Compound, Space group, Method, Theoretical bandgap [eV]
NiPdGe, P6̄2m, HSE06, 0.00
Cd2Zn3Se4Te, Imm2, HSEsol+SOC, 1.23